First-principles data

At the r2SCAN+rVV10 level, SnSiP in Cmcm shows a stacking period per layer in the parent crystal of 9.48 angstrom and a min. interlayer contact length of 3.39 angstrom.
According to r2SCAN+rVV10, the mercury cadmium fluoride Hg2CdF8 in P-1 has a stacking period per layer in the parent crystal of 4.80 angstrom and a min. interlayer contact length of 2.63 angstrom.
At the r2SCAN+rVV10 level, the vanadium telluride VTe3 in Cmcm shows a stacking period per layer in the parent crystal of 6.76 angstrom and a min. interlayer contact length of 3.98 angstrom.
According to r2SCAN+rVV10, NaH2PO2 in C2/m has a stacking period per layer in the parent crystal of 4.69 angstrom and a min. interlayer contact length of 2.44 angstrom.